Calculated properties

chalcopyrite TlCuS₂
functional: the relaxation of a second structure type (r2SCAN)
calculated change of the functional's gap to the α-NaFeO2-type form: 0.00 eV
change of volume to the α-NaFeO2-type form: -16.1 %